{"formula": "a-Si0.44Y0.42La0.14O0.93N0.52", "xc": "DFT (r2SCAN)", "remark": "a learned potential made the glass", "ΔEf [eV atom⁻¹]": -2.692}
{"formula": "a-Al2O3-SiO2-La2O3 (molar ratio 40.5:47.3:12.2)", "xc": "DFT (r2SCAN)", "remark": "a learned potential made the glass", "ΔEf [eV atom⁻¹]": -3.182}